Simulation summary

Compound  Space group  Functional  Result
InGa4AsP4  I-4  PET-OMat-S+D3(BJ) (machine-learned potential)  unit-cell volume 433.7 Å³; number of formula units Z 2
monoclinic LaBi2Sb (lanthanum bismuth antimonide)  C2/m  SOGGA11  unit-cell volume 239.8 Å³; number of formula units Z 2; volume per atom 29.98 Å³
Sc2Te  P63mc  MS-B86bl  unit-cell volume (6 atoms) 159.9 Å³; volume per atom 26.65 Å³
trigonal CuP2BiSe6  P-31c  PBE+D3(BJ)  unit-cell volume (20 atoms) 476.0 Å³; volume per atom 23.80 Å³
tetragonal La-Rh-Zn-Ga compound La2RhZn4Ga3  P-4m2  r2SCAN  unit-cell volume 192.3 Å³; number of atoms in the cell 10
monoclinic Ge4SSe2Te  P2/m  LDA  unit-cell volume (8 atoms) 173.1 Å³
orthorhombic ZrTi3O8 (zirconium titanium oxide)  Cmmm  RPBE  unit-cell volume (24 atoms) 275.2 Å³; volume per atom 11.47 Å³
B7NP6  I-4m2  HSE06  unit-cell volume (Z = 2) 298.9 Å³; volume per atom 10.67 Å³
quadruple perovskite calcium copper ruthenate  -  PBEsol  unit-cell volume 398.4 Å³; number of atoms in the cell 40
In5P3Sb2  Imm2  PBEsol  unit-cell volume 575.1 Å³; number of formula units Z 2
rhombohedral Fe-Co compound FeCo  R-3m  EAM (force field)  unit-cell volume (hexagonal axes, Z = 3) 67.74 Å³
Rb2ZnCl2Br2  I4/mmm  r2SCAN  unit-cell volume (Z = 2) 423.3 Å³
tetradymite-type Sb2SeTe2  R-3m  r2SCAN+rVV10  unit-cell volume (hexagonal axes, 15 atoms) 465.6 Å³
tetragonal Tl-In-Bi compound TlInBi2  P4/mmm  PBEsol  unit-cell volume 117.0 Å³; number of atoms in the cell 4
trigonal Rb3As5O9  P31m  PBE  unit-cell volume (17 atoms) 381.0 Å³
NbTaN2  Imm2  PET-MAD-S 1.6 (machine-learned potential)  unit-cell volume 86.56 Å³; number of formula units Z 2
orthorhombic CuYS2 (copper yttrium sulfide)  Pnma  r2SCAN  unit-cell volume (Z = 4) 324.0 Å³
Ga2AlB2Sb5  R3m  r2SCAN  unit-cell volume (hexagonal axes) 1477 Å³; number of atoms in the cell 60; volume per atom 24.62 Å³
hexagonal SnGe (tin germanide)  P63mc  PBEsol  unit-cell volume 114.1 Å³; number of formula units Z 2
orthorhombic Sr2Ca2SiGe  Imma  PBEsol  unit-cell volume 734.3 Å³; number of formula units Z 4
cubic Ba-Zn-In compound Ba2ZnIn  Fm-3m  PET-OMAD-S (machine-learned potential)  unit-cell volume 557.1 Å³; number of atoms in the cell 16; volume per atom 34.82 Å³
tetragonal magnesium antimonate  P42/mnm  r2SCAN  unit-cell volume (18 atoms) 201.8 Å³
tetragonal AlVGe (aluminum vanadium germanide)  P4/nmm  LDA  unit-cell volume 88.94 Å³; number of formula units Z 2; volume per atom 14.82 Å³
triclinic Mn3TeO8  P1  r2SCAN+U  unit-cell volume (12 atoms) 124.0 Å³; volume per atom 10.33 Å³